DFT results

intermetallic YGa (No. 63)
functional: DFT-r2SCAN
mean spins with what they induce (Y): 0.25 μB

strontium manganese hafnium oxide (Sr3MnHf2O9) (No. 164)
functional: r2SCAN+U
mean spins with what they induce (Mn): 3 μB

La2MgCrO6 (P-1)
functional: r2SCAN+U
mean spins with what they induce (Cr): 2 μB

nickel platinum nitride (Ni3PtN) (No. 221)
functional: DFT-r2SCAN
mean spins with what they induce (Ni): 0.46 μB
mean spins with what they induce (Pt): 0.21 μB

actinium magnesium vanadium oxide (Ac2MgVO6) (No. 148)
functional: r2SCAN+U
mean spins with what they induce (V): 1 μB

calcium manganese tin oxide (CaMnSnO4) (No. 74)
functional: r2SCAN+U
mean spins with what they induce (Mn): 5 μB

TlWF6 (P-1)
functional: r2SCAN+U
mean spins with what they induce (W): 1 μB

nickel palladium gold selenide (Ni3Pd2AuSe8) (No. 160)
functional: DFT-r2SCAN
mean spins with what they induce (Ni): 0.45 μB